HSE06+SOC gives n-type carriers in InCd2CuS4 [I-42m, #121] a thermoelectric power (TEP) at 600 K with doping of 1e+18 per cubic centimetre of -352 uV/K, a thermoelectric power (TEP) at 600 K with doping of 1e+19 per cubic centimetre of -169 uV/K and a thermoelectric power (TEP) at 600 K with doping of 1e+20 per cubic centimetre of -54 uV/K.
r2SCAN predicts that a (112)-oriented surface of In2Au2La [I4/mmm, #139] (Au termination above LaIn2) has an outward displacement of the outermost Au atoms relative to the slab centre of -0.45 Å.